Simulation summary

[DFT (r2SCAN)] orthorhombic AlHf2Si (Amm2, no. 38): unit-cell volume (Z = 2) = 143.4 Å³
[DFT (r2SCAN)] tetragonal Sn8Ga5KO16 (I-4, no. 82): unit-cell volume = 1295 Å³, number of formula units Z = 2
[DFT (r2SCAN)] hexagonal Mg19Ca5Si12 (P-62m, no. 189): volume of the unit cell = 767.5 Å³, number of formula units Z = 1
[DFT (r2SCAN)] Ni2AgGa (I4/mmm): unit-cell volume (Z = 2) = 102.5 Å³
[r²SCAN+rVV10] trigonal Ti3VC2Ga2 (P3m1, no. 156): conventional cell volume = 104.0 Å³, number of formula units Z = 1, volume per atom = 13.00 Å³
[DFT (r2SCAN)] trigonal WZnF6 (P312, no. 149): volume of the conventional unit cell = 99.31 Å³, number of formula units Z = 1, volume per atom = 12.41 Å³
[MACE-MPA-0 (machine-learned potential)] rhombohedral sodium metaniobate (R3c, no. 161): cell volume V (hexagonal axes, 30 atoms) = 378.0 Å³
[DFT (r2SCAN)] rhombohedral Bi2Sn2Ca7 (R-3m, no. 166): volume of the unit cell (hexagonal axes, Z = 3) = 1175 Å³
[DFT (PBE)] GaY2BN4 (Cm): volume of the conventional unit cell = 262.5 Å³, number of atoms in the cell = 16
[DFT (r2SCAN)] PbSn(BO3)2 (R-3): unit cell volume (hexagonal axes) = 363.6 Å³, number of atoms in the cell = 30
[DFT (PBEsol)] tetragonal Ga2Sc2As3N (I4/mmm, no. 139): cell volume V (Z = 2) = 280.0 Å³
[MACE-MPA-0 (machine-learned potential)] monoclinic Pt2Co3Si5 (C2/m, no. 12): volume of the conventional unit cell = 254.7 Å³, number of atoms in the cell = 20
[DFT (PBEsol)] rhombohedral CrMo2VO6 (R3, no. 146): unit cell volume (hexagonal axes, Z = 3) = 288.7 Å³, volume per atom = 9.622 Å³
[DFT (r2SCAN)] tetragonal ReMo3Si8 (P4/mmm, no. 123): unit cell volume (Z = 1) = 159.0 Å³, volume per atom = 13.25 Å³
[rVV10] ReSSe (P-6m2): cell volume (6 atoms) = 118.6 Å³
[DFT (r2SCAN)] tetragonal SnMg8 (I4/mmm, no. 139): unit cell volume (Z = 2) = 406.3 Å³
[SevenNet-0+D3(BJ) (machine-learned potential)] rhombohedral dibismuth tritelluride (R-3m, no. 166): volume of the conventional unit cell (hexagonal axes) = 502.4 Å³, number of formula units Z = 3, volume per atom = 33.49 Å³
[r²SCAN+rVV10] hexagonal Pd5Sr (P6/mmm, no. 191): volume of the unit cell = 109.6 Å³, number of atoms in the cell = 6, volume per atom = 18.27 Å³
[DFT (PBEsol)] aluminium arsenide: cell volume = 182.7 Å³, number of atoms in the cell = 8
[DFT-LDA] monoclinic Pb3Se2Te (C2/m, no. 12): volume of the unit cell (24 atoms) = 699.5 Å³
[MACE-MPA-0 (machine-learned potential)] triclinic Cd2GeSe4 (P1, no. 1): volume of the conventional unit cell = 410.2 Å³, number of formula units Z = 2
[DFT (r2SCAN)] rhombohedral TlSe3Cl (R3m, no. 160): volume of the conventional unit cell (hexagonal axes) = 486.9 Å³, number of atoms in the cell = 15
[PET-OMat-S (machine-learned potential)] L12 lanthanum tristannide: cell volume V = 111.8 Å³, number of atoms in the cell = 4
[r²SCAN+D4] tetragonal RbBrF (I4/mmm, no. 139): unit-cell volume = 316.9 Å³, number of atoms in the cell = 12, volume per atom = 26.41 Å³
[DFT (r2SCAN)] trigonal Hf9CsN12 (P31m, no. 157): cell volume = 351.3 Å³, number of atoms in the cell = 22
[optB86b-vdW] NaLiMgTe2 (P3m1): cell volume V = 139.6 Å³, number of formula units Z = 1
[PET-OMAD-S (machine-learned potential)] HfCu2In (Fm-3m): unit cell volume = 252.1 Å³, number of atoms in the cell = 16, volume per atom = 15.76 Å³
[SevenNet-0 (machine-learned potential)] Pd5SnP (P4/mmm): unit-cell volume (Z = 1) = 112.3 Å³
[DFT (r2SCAN)] orthorhombic ZnSrNBr (Cmcm, no. 63): unit cell volume = 400.0 Å³, number of formula units Z = 4
[PET-OMat-S (machine-learned potential)] hexagonal Ti12BCSi4 (P-62m, no. 189): volume of the unit cell = 260.7 Å³, number of formula units Z = 1, volume per atom = 14.49 Å³
[DFT (PBEsol)] hexagonal TaLuP2 (P63/mmc, no. 194): cell volume V = 139.9 Å³, number of formula units Z = 2
[DFT (r2SCAN)] monoclinic SnZnNi4 (C2/m, no. 12): unit cell volume = 148.1 Å³, number of formula units Z = 2